First-principles data

Formula  Symmetry  Functional  Result
monoclinic silver chromium titanium sulfide AgCrTiS₄  P2/m  r2SCAN meta-GGA  width of the magnon spectrum 21 meV; smallest spin wave velocity 1.7 km/s
cubic copper vanadium oxide Cu₃V₄O₁₂  Im3̄  r2SCAN meta-GGA  width of the magnon spectrum 463 meV